Computed values

crystal  theory  remark  result
La<sub>4</sub>Ti<sub>3</sub>O<sub>12</sub> (10-14) with a CaHBr (001) overlayer  r2SCAN+rVV10 with HSE06 band edges  -  valence-band offset (CaHBr minus La<sub>4</sub>Ti<sub>3</sub>O<sub>12</sub>) 0.580 eV; conduction-band offset (CaHBr minus La<sub>4</sub>Ti<sub>3</sub>O<sub>12</sub>) 1.24 eV
BaMoO<sub>4</sub> (001) with a Rb<sub>2</sub>HgO<sub>2</sub> (001) overlayer  r2SCAN+rVV10 with HSE06 band edges  -  valence-band offset (Rb<sub>2</sub>HgO<sub>2</sub> minus BaMoO<sub>4</sub>) 2.44 eV; conduction-band offset (Rb<sub>2</sub>HgO<sub>2</sub> minus BaMoO<sub>4</sub>) 0.31 eV
Pnma LaYO3(100) on F-43m BeTe(100)  r2SCAN+rVV10 with HSE06 band edges  -  valence-band offset (LaYO<sub>3</sub> minus BeTe) -3.33 eV; conduction-band offset (LaYO<sub>3</sub> minus BeTe) 0.64 eV
Ibam SiSe2(110) on I-42d AgAlS2(101)  r2SCAN+rVV10 with HSE06 band edges  -  valence-band offset (SiSe<sub>2</sub> minus AgAlS<sub>2</sub>) -0.33 eV; conduction-band offset (SiSe<sub>2</sub> minus AgAlS<sub>2</sub>) -0.87 eV
MgSc<sub>2</sub>S<sub>4</sub> (100) with a TmOI (001) overlayer  r2SCAN+rVV10 with HSE06 band edges  4f levels left out  valence-band offset (TmOI minus MgSc<sub>2</sub>S<sub>4</sub>) 1.22 eV; conduction-band offset (TmOI minus MgSc<sub>2</sub>S<sub>4</sub>) 2.63 eV
SrF<sub>2</sub> (110) with a LaCuO<sub>2</sub> (01-12) overlayer  r2SCAN+rVV10 with HSE06 band edges  -  valence-band offset (LaCuO<sub>2</sub> minus SrF<sub>2</sub>) 4.26 eV; conduction-band offset (LaCuO<sub>2</sub> minus SrF<sub>2</sub>) -1.00 eV
F-43m GaP(110) on Fm-3m BaF2(110), fit 3  r2SCAN+rVV10 with HSE06 band edges  -  valence-band offset (GaP minus BaF<sub>2</sub>) 4.80 eV; conduction-band offset (GaP minus BaF<sub>2</sub>) -1.82 eV
Cu<sub>3</sub>TaTe<sub>4</sub> (110) with a ZnSb (010) overlayer  r2SCAN+rVV10 with HSE06 band edges  -  valence-band offset (ZnSb minus Cu<sub>3</sub>TaTe<sub>4</sub>) 0.62 eV
SiO<sub>2</sub> (100) (P4<sub>3</sub>2<sub>1</sub>2) with a TlSbTe<sub>2</sub> (0001) overlayer  r2SCAN+rVV10 with HSE06 band edges  -  valence-band offset (TlSbTe<sub>2</sub> minus SiO<sub>2</sub>) 3.97 eV; conduction-band offset (TlSbTe<sub>2</sub> minus SiO<sub>2</sub>) -3.50 eV
Pnma SrGd2O4(001) on Fm-3m CsH(100)  r2SCAN+rVV10 with HSE06 band edges  4f levels left out  valence-band offset (SrGd<sub>2</sub>O<sub>4</sub> minus CsH) -0.852 eV; conduction-band offset (SrGd<sub>2</sub>O<sub>4</sub> minus CsH) 1.01 eV
P21/m Bi2In4S9(100) on Ibam SiS2(010)  r2SCAN+rVV10 with HSE06 band edges  -  valence-band offset (Bi<sub>2</sub>In<sub>4</sub>S<sub>9</sub> minus SiS<sub>2</sub>) -0.23 eV; conduction-band offset (Bi<sub>2</sub>In<sub>4</sub>S<sub>9</sub> minus SiS<sub>2</sub>) -1.81 eV
Ba<sub>2</sub>HfS<sub>4</sub> (001) with a RhF<sub>3</sub> (10-14) overlayer  r2SCAN+rVV10 with HSE06 band edges  -  valence-band offset (RhF<sub>3</sub> minus Ba<sub>2</sub>HfS<sub>4</sub>) -0.48 eV; conduction-band offset (RhF<sub>3</sub> minus Ba<sub>2</sub>HfS<sub>4</sub>) 1.10 eV
CaCd<sub>2</sub>As<sub>2</sub> (0001) with a Na<sub>3</sub>As (0001) overlayer  r2SCAN+rVV10 with HSE06 band edges  -  valence-band offset (Na<sub>3</sub>As minus CaCd<sub>2</sub>As<sub>2</sub>) -0.75 eV; conduction-band offset (Na<sub>3</sub>As minus CaCd<sub>2</sub>As<sub>2</sub>) -0.94 eV
Fm-3m KH(100) on R3m MoS2(0001)  r2SCAN+rVV10 with HSE06 band edges  -  valence-band offset (KH minus MoS<sub>2</sub>) 0.341 eV; conduction-band offset (KH minus MoS<sub>2</sub>) 3.44 eV
R-3m RbLuSe2(10-14) on I-42d CuGaS2(110)  r2SCAN+rVV10 with HSE06 band edges  -  valence-band offset (RbLuSe<sub>2</sub> minus CuGaS<sub>2</sub>) 0.454 eV; conduction-band offset (RbLuSe<sub>2</sub> minus CuGaS<sub>2</sub>) 0.925 eV
cubic ZrO<sub>2</sub> (110) with a SiO<sub>2</sub> (100) (P4<sub>1</sub>2<sub>1</sub>2) overlayer  r2SCAN+rVV10 with HSE06 band edges  -  valence-band offset (SiO<sub>2</sub> minus ZrO<sub>2</sub>) -0.443 eV; conduction-band offset (SiO<sub>2</sub> minus ZrO<sub>2</sub>) 2.12 eV
AgAlTe<sub>2</sub> (101) with a SiC (110) (F-43m) overlayer, coincidence cell 2  r2SCAN+rVV10 with HSE06 band edges  -  valence-band offset (SiC minus AgAlTe<sub>2</sub>) -1.64 eV; conduction-band offset (SiC minus AgAlTe<sub>2</sub>) -1.37 eV
F-43m CuCl(110) on Fd-3m Si(110)  HSE06  this method missed its lab check  valence-band offset (CuCl minus Si) -0.35 eV; conduction-band offset (CuCl minus Si) 0.88 eV
AlGaN<sub>2</sub> (100) [wurtzite (11-20)] with a SrTe (100) overlayer  r2SCAN+rVV10 with HSE06 band edges  -  valence-band offset (SrTe minus AlGaN<sub>2</sub>) 1.80 eV; conduction-band offset (SrTe minus AlGaN<sub>2</sub>) -0.387 eV
AgGaTe<sub>2</sub> (110) with an AgInSe<sub>2</sub> (110) overlayer  r2SCAN+rVV10  not checked against measurements  valence-band offset (AgInSe<sub>2</sub> minus AgGaTe<sub>2</sub>) -0.47 eV; conduction-band offset (AgInSe<sub>2</sub> minus AgGaTe<sub>2</sub>) -0.75 eV
WSe<sub>2</sub> (0001) with a trigonal GeO<sub>2</sub> (10-10) overlayer  r2SCAN+rVV10 with HSE06 band edges  -  valence-band offset (GeO<sub>2</sub> minus WSe<sub>2</sub>) -4.09 eV; conduction-band offset (GeO<sub>2</sub> minus WSe<sub>2</sub>) -0.08 eV
ScAlN<sub>2</sub> (110) [wurtzite (10-10)] with a Cu<sub>2</sub>CdGeTe<sub>4</sub> (110) overlayer  r2SCAN+rVV10 with HSE06 band edges  -  valence-band offset (Cu<sub>2</sub>CdGeTe<sub>4</sub> minus ScAlN<sub>2</sub>) 1.15 eV; conduction-band offset (Cu<sub>2</sub>CdGeTe<sub>4</sub> minus ScAlN<sub>2</sub>) -2.53 eV
Ca<sub>3</sub>Ti<sub>2</sub>O<sub>7</sub> (100) with a KrF<sub>2</sub> (101) overlayer  r2SCAN+rVV10 with HSE06 band edges  -  valence-band offset (KrF<sub>2</sub> minus Ca<sub>3</sub>Ti<sub>2</sub>O<sub>7</sub>) -1.66 eV; conduction-band offset (KrF<sub>2</sub> minus Ca<sub>3</sub>Ti<sub>2</sub>O<sub>7</sub>) -1.05 eV
R-3c Al2O3(0001) on P42/mnm SnO2(100)  r2SCAN+rVV10 with HSE06 band edges  -  valence-band offset (Al<sub>2</sub>O<sub>3</sub> minus SnO<sub>2</sub>) 1.66 eV; conduction-band offset (Al<sub>2</sub>O<sub>3</sub> minus SnO<sub>2</sub>) 7.00 eV
tetragonal BaTiO<sub>3</sub> (100) with a rhombohedral MoS<sub>2</sub> (0001) overlayer  r2SCAN+rVV10 with HSE06 band edges  -  valence-band offset (MoS<sub>2</sub> minus BaTiO<sub>3</sub>) 1.40 eV; conduction-band offset (MoS<sub>2</sub> minus BaTiO<sub>3</sub>) -0.47 eV
TlBr (110) with a CrN (100) overlayer  r2SCAN+rVV10 with HSE06 band edges  -  valence-band offset (CrN minus TlBr) 0.99 eV; conduction-band offset (CrN minus TlBr) 0.76 eV
P-3m1 ZrS2(0001) on Pm-3m TlBr(110)  r2SCAN+rVV10 with HSE06 band edges  -  valence-band offset (ZrS<sub>2</sub> minus TlBr) -1.06 eV; conduction-band offset (ZrS<sub>2</sub> minus TlBr) -1.24 eV
hexagonal CdSe (10-10) with a Pr<sub>2</sub>O<sub>2</sub>Te (102) overlayer  r2SCAN+rVV10 with HSE06 band edges  4f levels left out  valence-band offset (Pr<sub>2</sub>O<sub>2</sub>Te minus CdSe) 1.13 eV; conduction-band offset (Pr<sub>2</sub>O<sub>2</sub>Te minus CdSe) 1.92 eV
I-42d CuGaSe2(110) on P-4m2 Ga2AsP(112) [zincblende (110)], fit 2  r2SCAN+rVV10  not checked against measurements  valence-band offset (CuGaSe<sub>2</sub> minus Ga<sub>2</sub>AsP) 0.23 eV; conduction-band offset (CuGaSe<sub>2</sub> minus Ga<sub>2</sub>AsP) -0.59 eV
BP (110) with a tetragonal ZrO<sub>2</sub> (100) overlayer  r2SCAN+rVV10 with HSE06 band edges  -  valence-band offset (ZrO<sub>2</sub> minus BP) -2.53 eV; conduction-band offset (ZrO<sub>2</sub> minus BP) 1.21 eV
P42/mnm SnO2(100) on Ia-3 La2O3(110)  r2SCAN+rVV10 with HSE06 band edges  -  valence-band offset (SnO<sub>2</sub> minus La<sub>2</sub>O<sub>3</sub>) -2.02 eV; conduction-band offset (SnO<sub>2</sub> minus La<sub>2</sub>O<sub>3</sub>) -4.07 eV
GaGeTe (0001) with a GaS (0001) overlayer  r2SCAN+rVV10 with HSE06 band edges  -  valence-band offset (GaS minus GaGeTe) -1.41 eV; conduction-band offset (GaS minus GaGeTe) 0.0600 eV